DFT results

When Ba4Ag6F19 (I23) is calculated with HSE06 hybrid DFT, the calculated band gap in one spin channel is 5.72 eV.
We ran HSE06 hybrid DFT on Cs₂KCu₂Br₆ (C2/m, no. 12) and found that its calculated band gap in one spin channel is 4.55 eV.
We ran HSE06 hybrid DFT on BiCu2O4 (Fddd) and found that its calculated band gap in one spin channel is 2.29 eV.
When Pu₂AsON (P3m1, no. 156) is calculated with HSE06 hybrid DFT, the calculated band gap in one spin channel is 1.63 eV.
When Np₂O₄F (R3̄m, no. 166) is calculated with HSE06 hybrid DFT, the calculated band gap in one spin channel is 5.15 eV.
When Ag2NiNpO6 (R-3) is calculated with HSE06 hybrid DFT, the calculated band gap in one spin channel is 2.51 eV.
We ran HSE06 hybrid DFT on Co₃Rh₄O₁₂ (Im3̄, no. 204) and found that its calculated band gap in one spin channel is 2.06 eV.
We ran HSE06 hybrid DFT on Rb3NaCa2F9 (P-3m1) and found that its calculated band gap in one spin channel is 8.97 eV.
When Pm6BiO12 (R-3) is calculated with HSE06 hybrid DFT (remark: 4f levels left out), the calculated band gap in one spin channel is 3.67 eV.
When Ba8Pd4Sc3O18 (Pm-3m) is calculated with HSE06 hybrid DFT, the calculated band gap in one spin channel is 2.30 eV.
When Na₂MnVSe₄ (P2/m, no. 10) is calculated with HSE06 hybrid DFT, the calculated band gap in one spin channel is 2.35 eV.
We ran HSE06 hybrid DFT on Li₁₄Tc₂N₉ (P3̄, no. 147) and found that its calculated band gap in one spin channel is 2.48 eV.
When MnFeSi (P3m1, no. 156) is calculated with HSE06 hybrid DFT, the calculated band gap in one spin channel is 1.12 eV.
When K₃Pu₃VS₈ (R3̄m, no. 166) is calculated with HSE06 hybrid DFT, the calculated band gap in one spin channel is 3.40 eV.
When BiMgNi2O6 (R3) is calculated with HSE06 hybrid DFT, the calculated band gap in one spin channel is 2.78 eV.
We ran HSE06 hybrid DFT on Ba₄TaP₄ (P4₂/nmc, no. 137) and found that its calculated band gap in one spin channel is 1.68 eV.
When BaFeAm2S5 (I4/mcm) is calculated with HSE06 hybrid DFT, the calculated band gap in one spin channel is 3.32 eV.
When Li₃PuBr₈ (C2/m, no. 12) is calculated with HSE06 hybrid DFT, the calculated band gap in one spin channel is 3.96 eV.
When La5Ti2O12 (C2/m) is calculated with HSE06 hybrid DFT, the calculated band gap in one spin channel is 4.56 eV.
We ran HSE06 hybrid DFT on K₃LiCd₂F₉ (P3̄m1, no. 164) and found that its calculated band gap in one spin channel is 6.85 eV.
We ran HSE06 hybrid DFT on Ag₂AlF₆ (P2₁/c, no. 14) and found that its calculated band gap in one spin channel is 5.29 eV.
When KLi₆PtO₆ (R3̄m, no. 166) is calculated with HSE06 hybrid DFT, the calculated band gap in one spin channel is 4.39 eV.
When KCr₂F₁₂ (P1̄, no. 2) is calculated with HSE06 hybrid DFT, the calculated band gap in one spin channel is 4.08 eV.
When CuNiSnS4 (Imma) is calculated with HSE06 hybrid DFT, the calculated band gap in one spin channel is 1.49 eV.